1. Sc4AsTe4 (space group C2/m): HSE06 hybrid DFT conventional cell volume 472.3 Å³, number of formula units Z 2
2. Fe3Co2PdNi6 (space group Pmm2): HSE06 hybrid DFT unit cell volume 140.2 Å³, number of atoms in the cell 12
3. BaAgAl6 (space group P4/mmm): r2SCAN+SOC cell volume V 172.4 Å³, number of atoms in the cell 8, volume per atom 21.55 Å³
4. BiAs3Al4O12 (space group R3m): MACE-MPA-0 (machine-learned potential) unit cell volume (hexagonal axes, Z = 3) 716.6 Å³
5. Hf4ZrS10 (space group C2/m): MACE-MPA-0+D3(BJ) (machine-learned potential) cell volume V 649.9 Å³, number of formula units Z 2
6. SrAuIn2Ge (space group I4mm): PET-OMAD-S (machine-learned potential) unit cell volume 239.9 Å³, number of atoms in the cell 10
7. cubic BaF2 (space group Fm-3m): PBE+D3 conventional cell volume 242.6 Å³, number of atoms in the cell 12
8. ordered Sc0.5Ga0.5N (space group Pmmn): MACE-MPA-0 (machine-learned potential) unit cell volume 84.77 Å³, number of atoms in the cell 8
9. FeGaO3 (space group P6_3/mmc): r2SCAN meta-GGA (remark: not the ground state) unit cell volume (10 atoms) 104.4 Å³
10. VNi3Se4 (space group P-43m): DFT (PBEsol) unit cell volume (Z = 1) 151.2 Å³
11. Cu4Ag2PdIn3Sn2 (space group Pm): r2SCAN meta-GGA unit-cell volume 466.7 Å³, number of atoms in the cell 24, volume per atom 19.45 Å³
12. AgMnSe2 (space group I-42d): DFT (PBEsol) (remark: not the ground state) unit cell volume (16 atoms) 370.8 Å³
13. AgZn2InTe4 (space group I-42m): r2SCAN meta-GGA unit cell volume 499.4 Å³, number of atoms in the cell 16
14. HfOHCl (space group Pmm2): BLYP unit-cell volume 61.65 Å³, number of formula units Z 1
15. V3Ni2GeSi4 (space group Amm2): DFT (PBEsol) volume of the unit cell (20 atoms) 248.0 Å³, volume per atom 12.40 Å³
16. Mo2TcAl2Si4 (space group C222): r2SCAN meta-GGA unit-cell volume (18 atoms) 244.6 Å³
17. Mn3Co3Ga2 (space group R3m): r2SCAN meta-GGA volume of the unit cell (hexagonal axes, Z = 3) 291.4 Å³, volume per atom 12.14 Å³
18. TiMoSi2 (space group Pmn2_1): PET-MAD-S 1.6 (machine-learned potential) (remark: doubtful: it relaxed to a cell whose proportions differ from the given one's by over 8%) volume of the unit cell (Z = 2) 114.4 Å³
19. Zn3HgSTe3 (space group Pmm2): PET-OMat-S (machine-learned potential) unit cell volume (8 atoms) 230.2 Å³
20. VMoS4F (space group P-1): r2SCAN+rVV10 unit-cell volume (Z = 4) 483.8 Å³
21. La2RhPt4Sn3 (space group P-4m2): r2SCAN meta-GGA volume of the unit cell 215.2 Å³, number of atoms in the cell 10
22. Cs2PbBr4 (space group C2/m): PET-MAD-S 1.6 (machine-learned potential) volume of the conventional unit cell (14 atoms) 564.9 Å³
23. YSc2AlN4 (space group R-3m): DFT (PBEsol) unit cell volume (hexagonal axes, 24 atoms) 269.0 Å³, volume per atom 11.21 Å³
24. CaCd2Sb2 (space group P-3m1): PET-OMAD-S (machine-learned potential) unit cell volume 139.1 Å³, number of formula units Z 1
25. NaCuTe (space group P4/nmm): r2SCAN+rVV10 unit cell volume 132.4 Å³, number of atoms in the cell 6
26. CN2S2Cl2 (space group P2_1/m): r2SCAN+rVV10 volume of the unit cell 257.7 Å³, number of formula units Z 2
27. TlPbClI2 (space group P4/mmm): RPBE unit cell volume (5 atoms) 243.5 Å³
28. C10H8Br2Cl2N2Pt (space group P-1): rVV10 volume of the unit cell 320.4 Å³, number of atoms in the cell 25, volume per atom 12.82 Å³
29. Ba3CaRu2Se9 (space group P-3m1): MACE-MPA-0 (machine-learned potential) cell volume 414.3 Å³, number of atoms in the cell 15
30. Sr2ZnNBi (space group P2_1/m): DFT (PBEsol) unit cell volume (Z = 2) 251.2 Å³
31. AuCrS2 (space group R-3m): r2SCAN+rVV10 conventional cell volume (hexagonal axes) 227.4 Å³, number of formula units Z 3
32. CuNiCr2O8 (space group P-1): r2SCAN+U+rVV10 conventional cell volume (Z = 1) 138.0 Å³